r2SCAN+rVV10 gives anti-PbCl2-type Cs$_2$Se a mean electron mass of 0.31 m_e.